Within r2SCAN with HSE06 band edges, a vacancy on the N sublattice in triclinic Ca$_4$TiN$_4$ (P$\bar{1}$) (site 2i at 0.03 0.29 0.89) (remark: further charges may be stable) is found to have an unpaired electron count at charge +3 of 0.00, an unpaired electron count at charge +1 of 0.00 and an unpaired electron count at charge 0 of 1.
A vacancy on the P sublattice in zincblende BP was studied in r2SCAN with HSE06 band edges (remark: further charges may be stable), where its zero-phonon energy for electron capture at a centre of charge +1 equals 0.99 eV, its d$_{FC}$ (electron capture, initial charge state +1) equals 0.08 eV, its emission peak energy for radiative electron capture in charge state +1 equals 0.91 eV and its 300 K emission peak width (FWHM) for capture of a CBM electron by the +1 charge state equals 0.15 eV.